DFT-LDA gives a sheet of MgZnBi (C2/m, #12) (number of layers: 2) a density of states within about 0.2 eV of the Fermi energy of 0.268 states/eV per atom.
DFT (PBEsol) predicts that MgAgAl₄ (C2/m, #12) has a density of states within about 0.2 eV of the Fermi energy of 0.371 states/eV per atom.
TASK gives the (110) face of HfTa₃Si₂ (Fmm2, #42) (slab thickness = 8.8 Å) a density of states within about 0.2 eV of the Fermi energy of 0.492 states/eV per atom.
revTPSS gives Cr₂Mn₃Al (P4/mmm, #123) (+3% (001) biaxial strain, out-of-plane dimension fixed) a density of states within about 0.2 eV of the Fermi energy of 0.643 states/eV per atom, an energy relative to the unstrained structure of 34.99 meV per atom and a mean in-plane stress σ_∥ (positive = tensile) of 16.50 GPa.